Computed values

crystal, space group, method, result
monoclinic Pt2Ir2SiGe3, Pm, DFT (r2SCAN), volume of the unit cell 125.4 Å³; number of formula units Z 1
Sr4S2BrCl3, Cm, PET-MAD-S 1.6 (machine-learned potential), volume of the unit cell 621.8 Å³; number of atoms in the cell 20
rhombohedral Sr2PI, R-3m, DFT (r2SCAN), volume of the unit cell (hexagonal axes) 417.8 Å³; number of formula units Z 3
Y2ZnSe4, Fd-3m, DFT-PBE, volume of the unit cell (56 atoms) 1533 Å³